Simulation summary

| Compound | Symmetry | Method | Remark | Result |
|---|---|---|---|---|
| trigonal HgInTeI | P3m1, #156 | HSE06+D3(BJ) | - | volume of the unit cell (Z = 1) 138.7 Å³; volume per atom 34.67 Å³ |
| orthorhombic Hg<sub>5</sub>S<sub>2</sub>Se<sub>2</sub>Te | Imm2, #44 | PBEsol | - | volume of the unit cell 570.6 Å³; number of formula units Z 2; volume per atom 28.53 Å³ |
| rock salt NbC | Fm-3m, #225 | r2SCAN+rVV10 | - | volume of the unit cell (8 atoms) 91.22 Å³ |
| hexagonal Sn<sub>4</sub>C<sub>3</sub>Ge | P6<sub>3</sub>mc, #186 | LDA | - | volume of the unit cell (16 atoms) 283.5 Å³ |
| trigonal SnGe<sub>3</sub> | P3m1, #156 | r2SCAN | - | volume of the unit cell 103.2 Å³; number of formula units Z 1 |
| monoclinic InAlGaBP<sub>4</sub> | Pm, #6 | GFN1-xTB (tight binding) | - | volume of the unit cell (Z = 1) 162.3 Å³; volume per atom 20.29 Å³ |
| tetragonal PrPd₂As₂ | I4/mmm, tetragonal | r2SCAN | - | volume of the unit cell (10 atoms) 192.8 Å³ |
| HfTaGe | I4/mmm | PBEsol | - | volume of the unit cell 214.5 Å³; number of formula units Z 4; volume per atom 17.87 Å³ |
| monoclinic Ti<sub>4</sub>IrNi<sub>3</sub>Si<sub>4</sub> | Pm, #6 | PBEsol | - | volume of the unit cell (12 atoms) 158.3 Å³; volume per atom 13.19 Å³ |
| orthorhombic Co<sub>2</sub>PtNiSi<sub>4</sub> | Amm2, #38 | r2SCAN | - | volume of the unit cell (Z = 2) 191.4 Å³ |
| orthorhombic In<sub>2</sub>Ga<sub>2</sub>AsSb<sub>3</sub> | Pmm2, #25 | HSE06 | - | volume of the unit cell 242.4 Å³; number of atoms in the cell 8 |
| FePt | Pm-3m | r2SCAN | not the ground state | volume of the unit cell (2 atoms) 28.37 Å³ |